DFT results

In experiments on Ca2SiO4 (II, orthorhombic), the density is 3.28 g/cm³ (298 K). According to r2SCAN, K2NiF4-type Ca2SiO4 (I4/mmm) has an energy above hull of 153 meV/atom, a cohesive energy of 6.06 eV/atom and a density of 3.86 g/cm³.